compound & symmetry & theory & remark & result \\
\hline
CdCoSe2 & P-4m2 & r2SCAN+rVV10 & not the ground state & unit cell volume 93.98 Å³; number of formula units Z 1 \\
AlB2N2P & P3m1 & LDA & - & unit cell volume (Z = 1) 55.60 Å³; volume per atom 9.267 Å³ \\